Calculated properties

Cu3Sn (Pm-3m) by r2SCAN -> energy above hull 74 meV/atom, cohesive energy 3.66 eV/atom, states at Fermi level 0.27 per eV per atom, unenhanced Sommerfeld coefficient 2.56 mJ/(mol K²), density 9.15 g/cm³, formation energy with spin-orbit coupling 0.075 eV/atom; vs measured: Cu3Sn (phase not stated): density = 8.9 g/cm³ (298 K), formation enthalpy = -8 kcal/mol, or -0.0867 eV/atom
rhombohedral TiNi₄ (R3̄m) by PBEsol+DMFT -> electronic heat capacity coefficient γ 53.05 mJ/(mol K²)
orthorhombic VRh (Cmmm) by PBEsol+DMFT -> electronic heat capacity coefficient γ 6.010 mJ/(mol K²)
Co-substituted Pd₃In (4 of 18 Pd sites) by r2SCAN (remark: it fails the test of stability) -> volume change on forming from the elements -8.73 %, heat of formation -0.3477 eV/atom, energy above competing phases 0.1111 eV/atom
Pt (P63/mmc) by r2SCAN, harmonic -> ratio of the lowest phonon gap's upper edge to its lower (1 if there is no gap) by r2SCAN 1, zero-point energy by r2SCAN 21.0 meV per atom, vibrational entropy at 298 K by r2SCAN 43.0 J/(mol K); vs measured: Pt (fcc, Fm-3m): standard entropy = 41.8 J/(mol K) (298 K)
hexagonal Fe₆GaGe (P6̄m2), -3% biaxial strain in the (0001) plane by PBEsol+DMFT -> electronic heat capacity coefficient γ 179.28 mJ/(mol K²)
monoclinic HfTi₂Se₆ (C2/m) by PBEsol+DMFT -> electronic heat capacity coefficient γ 0.576 mJ/(mol K²)
orthorhombic ZrTiNb₂N₄ (Pmm2) by PBEsol+DMFT -> electronic heat capacity coefficient γ 6.776 mJ/(mol K²)
tetragonal ZrTaAu (P4/nmm) by r2SCAN -> energy above hull 57 meV/atom, cohesive energy 6.04 eV/atom, states at Fermi level 0.80 per eV per atom, unenhanced Sommerfeld coefficient 5.67 mJ/(mol K²), density 13.52 g/cm³, formation energy with spin-orbit coupling -0.360 eV/atom
monoclinic Ca₄RhPd (C2/c) by r2SCAN -> energy above hull 0.0 meV/atom, cohesive energy 3.43 eV/atom, states at Fermi level 0.45 per eV per atom, unenhanced Sommerfeld coefficient 6.36 mJ/(mol K²), density 3.72 g/cm³
RuRh2Zn (P4/mmm) by PBEsol+DMFT -> electronic heat capacity coefficient γ 6.760 mJ/(mol K²)
tetragonal Y₂RuPt₃Ga₄ (P4̄m2) by r2SCAN -> energy above hull 26 meV/atom, cohesive energy 5.23 eV/atom, states at Fermi level 0.43 per eV per atom, unenhanced Sommerfeld coefficient 10.2 mJ/(mol K²), density 10.4 g/cm³, formation energy with spin-orbit coupling -0.930 eV/atom
trigonal Zr₃TiC₂Sn₂ (P3m1), +1.2% uniaxial strain along [11-20] by PBEsol+DMFT -> electronic heat capacity coefficient γ 9.952 mJ/(mol K²)
Sc5Pt4In (P4/mmm) by r2SCAN -> energy above hull 29 meV/atom, cohesive energy 5.68 eV/atom, states at Fermi level 0.55 per eV per atom, unenhanced Sommerfeld coefficient 13.0 mJ/(mol K²), density 9.93 g/cm³, formation energy with spin-orbit coupling -1.133 eV/atom
CrB-type TaB by r2SCAN -> energy above hull 0.0 meV/atom, cohesive energy 7.96 eV/atom, states at Fermi level 0.20 per eV per atom, unenhanced Sommerfeld coefficient 0.96 mJ/(mol K²), density 14.18 g/cm³, formation energy with spin-orbit coupling -0.892 eV/atom; vs measured: density = 14190 kg/m³ (CrB type)
monoclinic YZrPt₂ (P2₁/m) by r2SCAN -> energy above hull 21 meV/atom, cohesive energy 6.55 eV/atom, states at Fermi level 0.72 per eV per atom, unenhanced Sommerfeld coefficient 6.76 mJ/(mol K²), density 11.48 g/cm³, formation energy with spin-orbit coupling -1.243 eV/atom